{"formula": "Sc5AgAu4", "sg": "P4/mmm, No. 123", "xc": "r²SCAN", "interband ε2 (3 eV)": 7.5, "interband ε2 (5 eV)": 6.9}
{"formula": "Y2HfCu4Ge4", "sg": "Immm, No. 71", "xc": "r²SCAN", "interband ε2 (3 eV)": 17, "interband ε2 (5 eV)": 9.3}
{"formula": "Sr2Pt3AgBi4", "sg": "P-4m2, No. 115", "xc": "r2SCAN+rVV10", "interband ε2 (3 eV)": 12, "interband ε2 (5 eV)": 8.0}
{"formula": "IrGeAs", "sg": "P2_1/c, No. 14", "xc": "r²SCAN", "interband ε2 (3 eV)": 15, "interband ε2 (5 eV)": 16}